First-principles data

compound; symmetry; functional; result
AlYO₂S; P4mm; hybrid DFT (HSE06); conventional cell volume (5 atoms) 72.57 Å³
Bi₂GaIn; P3m1; DFT (PBE); "conventional cell volume 146.2 Å³; number of formula units Z 1"
YB2C; Pbam; r²SCAN+rVV10; "conventional cell volume (Z = 4) 171.2 Å³; volume per atom 10.70 Å³"
CdGa2Bi2; Cmmm; MACE-MPA-0 (machine-learned potential); "conventional cell volume 276.2 Å³; number of atoms in the cell 10; volume per atom 27.62 Å³"
Rb3ReH6; Fm-3m; DFT (r2SCAN); "conventional cell volume (Z = 4) 699.5 Å³; volume per atom 17.49 Å³"
anticotunnite dimagnesium silicide; -; DFT (r2SCAN); "conventional cell volume (12 atoms) 233.4 Å³; volume per atom 19.45 Å³"
AlGaLu₃N₅; I4mm; PET-OMat-S (machine-learned potential); "conventional cell volume 242.1 Å³; number of atoms in the cell 20"
calcium zirconium trioxide (CaZrO₃); R3̄; DFT (r2SCAN); "conventional cell volume (hexagonal axes) 409.8 Å³; number of formula units Z 6"
ScInCu₂O₄; P2/m; MACE-MPA-0 (machine-learned potential); "conventional cell volume 110.2 Å³; number of formula units Z 1; volume per atom 13.77 Å³"
Ti2GeO6; C2; DFT (PBE); "conventional cell volume (18 atoms) 327.9 Å³; volume per atom 18.22 Å³"
cesium orthophosphate (Cs₃PO₄); Pmmn; DFT (r2SCAN); conventional cell volume (Z = 2) 351.0 Å³
In₄AuAgYb₂; Amm2; DFT (PBEsol); conventional cell volume (16 atoms) 363.4 Å³
Ag₅Cu; Cmmm; SevenNet-l3i5 (machine-learned potential); "conventional cell volume 205.3 Å³; number of atoms in the cell 12"
Rh₂Si; Pnma; DFT (r2SCAN); conventional cell volume (12 atoms) 157.6 Å³
Hf2ZrSi2N5; I4/mmm; PET-OMat-S (machine-learned potential); "conventional cell volume 217.8 Å³; number of atoms in the cell 20; volume per atom 10.89 Å³"
ruthenium monoboride (RuB); P6̄m2; DFT (PBEsol); "conventional cell volume 19.85 Å³; number of formula units Z 1; volume per atom 9.924 Å³"
SiZr₂TiO₈; Cmm2; DFT (r2SCAN); "conventional cell volume 261.0 Å³; number of formula units Z 2; volume per atom 10.88 Å³"
FeBa₂SbS₅; Pnma; r²SCAN+rVV10; conventional cell volume (Z = 4) 953.3 Å³
GaCd₂CuS₄; I4̄2m; DFT (r2SCAN); "conventional cell volume 348.3 Å³; number of formula units Z 2; volume per atom 21.77 Å³"
In₂HgF₂; I4/mmm; DFT (r2SCAN); conventional cell volume (10 atoms) 212.9 Å³
B2 RuHf; -; DFT (PBEsol); "conventional cell volume 33.06 Å³; number of formula units Z 1"
rutile hafnium(IV) oxide; -; DFT (r2SCAN); conventional cell volume (6 atoms) 74.36 Å³
ordered InP₀.₅As₀.₅; Pm; DFT (PBEsol); conventional cell volume (12 atoms) 321.4 Å³
WYN₃; Ama2; MACE-MPA-0 (machine-learned potential); "conventional cell volume 302.0 Å³; number of atoms in the cell 20"
SnAg₃Sb; P2₁/m; DFT (r2SCAN); "conventional cell volume 215.2 Å³; number of atoms in the cell 10"
SiBCP; R3m; r²SCAN+rVV10; conventional cell volume (hexagonal axes, Z = 3) 134.5 Å³
GaZn₂Pt; P6₃/mmc; BEEF-vdW; conventional cell volume (Z = 2) 132.3 Å³
cubic lanthanum aluminium oxide; -; SevenNet-0 (machine-learned potential); conventional cell volume (5 atoms) 55.36 Å³
(N2H4)(As4S4); C2; r²SCAN+D4; "conventional cell volume (28 atoms) 522.8 Å³; volume per atom 18.67 Å³"
LiSiB; F4̄3m; DFT (r2SCAN); "conventional cell volume 124.4 Å³; number of atoms in the cell 12"
SnCd₂Ag₄Ca; R3̄m; PET-OMAD-S (machine-learned potential); "conventional cell volume (hexagonal axes) 482.1 Å³; number of atoms in the cell 24"
AuCoMn₂Sb₂; P4̄m2; mBEEF; "conventional cell volume 111.5 Å³; number of formula units Z 1"